Calculated properties

Formula, Symmetry, Functional, Electronic density of states at the Fermi level N(EF) [per eV per atom]
La3RuRh, "P21/c, #14", r²SCAN, 0.53
Ti3RhIr2, "P4/mmm, #123", r²SCAN, 0.89
Ba4P, Fdd2, r2SCAN+rVV10, 0.25
MoAl5, "P321, #150", r²SCAN, 0.21
V2Ga5, "P4/mbm, #127", r²SCAN, 0.19
Sc2IrSi2, "C2/m, #12", r²SCAN, 0.52
CuAgGa2, "R3m, #160", r²SCAN, 0.30
CaCu2Ga2, "P4/nmm, #129", r²SCAN, 0.43
ScPtSi2, "Pnma, #62", r²SCAN, 0.37
SrZrPd2Sb2, "P-3m1, #164", r²SCAN, 0.48
LaFe2Al2B, "P4/mmm, #123", r²SCAN, 0.37
Gd2YMg3Pd2Au, "Amm2, #38", r²SCAN, 0.72